Calculations on the low-barium disilicate(100) surface (top layer Ba, then 2 O, from the bulk band edges) with HSE06 hybrid DFT yield a surface ionization energy of 6.01 eV.
With r2SCAN meta-GGA, we obtain for the KErW(021) surface [#15] (top layer O (out of 3 O), then O, K, 2 O (out of 3 O) and W2O, from the bulk band edges) (remark: 4f levels left out) a surface ionization energy of 7.64 eV.